Simulation summary

orthorhombic carnegieite NaAlSiO4, substitutional F impurity at the O site (FO), Wyckoff position 4a (-0.01, 0.62, 0.71) / HSE06 / transition level (+/−) above Ev: 5.12 eV / transition level (+/−) below Ec: 1.41 eV
TaI2Cl3 (space group P-1), Cl self-interstitial (Cl_i) / DD-RSH-CAM / donor level (+/0) above Ev: 2.10 eV / donor level (+/0) below Ec: 1.24 eV / acceptor level (0/−) above Ev: 2.17 eV / acceptor level (0/−) below Ec: 1.16 eV
Ca2MgO3 (space group P-3m1), substitutional Eu impurity at the Ca site (EuCa) / r²SCAN with HSE06 band edges / double donor level (2+/+) above Ev: 0.51 eV / double donor level (2+/+) below Ec: 5.22 eV / donor level (+/0) above Ev: 3.27 eV / donor level (+/0) below Ec: 2.46 eV
Cu2InGaS4 (space group I-4), substitutional N impurity at the S site (NS) / HSE06 / acceptor level (0/−) above Ev: 0.54 eV / acceptor level (0/−) below Ec: 1.13 eV